Calculated properties

## La5Pt2Si2 (space group Cmce)
r²SCAN results
principal component of the electric field gradient at the silicon site: 3.07 ×10²¹ V/m²
(Vxx − Vyy)/Vzz at the Si site: 0.30